DFT results

According to r2SCAN+U, Sr<sub>2</sub>FeRuO<sub>6</sub> (No. 225) has a first-order pressure coefficient of the electronic gap of -3.6 meV/GPa, a calculated derivative of the band gap with respect to ln V of 0.62 eV, a calculated volume deformation potential of the minimum direct band gap of 0.70 eV, a log-log slope of magnetic moment versus volume of 0.12 and a bulk modulus of elasticity of 174 GPa.

At the DFT-r2SCAN level, SrTa2O3(PO4)2 (R-3m) shows a first-order pressure coefficient of the electronic gap of 11.8 meV/GPa, a calculated derivative of the band gap with respect to ln V of -1.05 eV, a calculated volume deformation potential of the minimum direct band gap of -1.05 eV and a bulk modulus of elasticity of 88.9 GPa.

At the r2SCAN+rVV10 level, barium zirconium sulfide (No. 12) shows a first-order pressure coefficient of the electronic gap of -97.1 meV/GPa, a calculated derivative of the band gap with respect to ln V of 4.28 eV, a calculated volume deformation potential of the minimum direct band gap of 4.60 eV and a bulk modulus of elasticity of 44.0 GPa.

According to r2SCAN+rVV10, W<sub>2</sub>MoTe<sub>2</sub>Se<sub>2</sub>S<sub>2</sub> (No. 156) has a first-order pressure coefficient of the electronic gap of 4.9 meV/GPa, a calculated derivative of the band gap with respect to ln V of -0.17 eV, a calculated volume deformation potential of the minimum direct band gap of -1.56 eV and a bulk modulus of elasticity of 34.3 GPa.